Calculated properties

CuAg4CoW2 (space group P4/mmm), constrained to the W2CoPt4Cu lattice by PBEsol+DMFT → Sommerfeld parameter γ 77.264 mJ/(mol K²)
GaCo2Ge (space group Fm-3m) by PBEsol+DMFT → Sommerfeld parameter γ 27.156 mJ/(mol K²)
NiRu3 (space group Imm2) by PBEsol+DMFT → Sommerfeld parameter γ 12.376 mJ/(mol K²)
Ni4K2Te3Se (space group Amm2) by PBEsol+DMFT → Sommerfeld parameter γ 33.02 mJ/(mol K²)